Simulation summary

Crystal & Space group & Case & Functional & Result & observed \\
\hline
Ni2RhAl & P4/mmm & constrained to the Pt2RhAl lattice & PET-OMat-S (machine-learned potential) & lowest zone-centre optic mode frequency (negative when imaginary) 105.5 cm^-1 & - \\
Al3InAs4 & P-43m & - & DFT-PBEsol & lowest zone-centre optic mode frequency (negative when imaginary) 65.81 cm^-1; mean electronic dielectric constant ε_∞ 10.56; orientationally averaged refractive index in the long-wavelength limit 3.249; birefringence (n_e − n_o) 0.000 & - \\
tin(IV) oxide (SnO2) & P21/c & - & DFT-HSE06 & lowest zone-centre optic mode frequency (negative when imaginary) 74.96 cm^-1 & - \\
Sr2CuGa3 & Pmm2 & - & DFT-PBEsol & lowest zone-centre optic mode frequency (negative when imaginary) 82.36 cm^-1; electron-phonon interaction constant lambda 0.619; electron mean free path (EMFP) at 300 K 4.218 nm & - \\
SrBaCu2As2 & P-3m1 & - & DFT-HSE06 & lowest zone-centre optic mode frequency (negative when imaginary) 77.84 cm^-1 & - \\
HgZnSe2 & I-42d & P = 4.5 GPa & DFT-PBEsol & lowest zone-centre optic mode frequency (negative when imaginary) 18.35 cm^-1 & - \\
bismuth vanadium tetraoxide (BiVO4) & I41/a & constrained to the InVO4 lattice & DFT-PBEsol & lowest zone-centre optic mode frequency (negative when imaginary) 72.35 cm^-1 & - \\
Cd2SiS4 & I-42m & +3% uniaxial strain parallel to [100] & DFT-PBEsol & lowest zone-centre optic mode frequency (negative when imaginary) 62.39 cm^-1; mean electronic dielectric constant ε_∞ 5.497; orientationally averaged refractive index in the long-wavelength limit 2.345 & - \\
Ta5Ru3 & Cmmm & - & PET-OMat-S (machine-learned potential) & lowest zone-centre optic mode frequency (negative when imaginary) 100.5 cm^-1 & - \\
NaAgCdSiTe4 & I-4 & - & PET-OMat-S (machine-learned potential) & lowest zone-centre optic mode frequency (negative when imaginary) 17.63 cm^-1 & - \\
Mg4NiZn3 & P4/mmm & - & DFT-PBEsol & lowest zone-centre optic mode frequency (negative when imaginary) 80.92 cm^-1 & - \\
ScAgCuCd & F-43m & constrained to the ScAgCuIn lattice & SevenNet-l3i5 (machine-learned potential) & lowest zone-centre optic mode frequency (negative when imaginary) 78.71 cm^-1 & - \\
CuAgBi & P63mc & constrained to the CuInBi lattice & PET-OMAD-S (machine-learned potential) & lowest zone-centre optic mode frequency (negative when imaginary) 17.27 cm^-1 & - \\
silver gallium disulfide (AgGaS2) & R-3m & - & DFT-PBEsol & lowest zone-centre optic mode frequency (negative when imaginary) 55.17 cm^-1 & - \\
NaScS2O8 & P-3m1 & - & DFT-PBEsol & lowest zone-centre optic mode frequency (negative when imaginary) -27.00 cm^-1; mean electronic dielectric constant ε_∞ 2.859; orientationally averaged refractive index in the long-wavelength limit 1.691; birefringence (n_e − n_o) -0.050 & NaScS2O8 (β): refractive index = 1.569 (single crystal, at 589 nm, greatest principal value) \\
MoAgZn2 & P4/mmm & - & PET-OMat-S (machine-learned potential) & lowest zone-centre optic mode frequency (negative when imaginary) 75.34 cm^-1 & - \\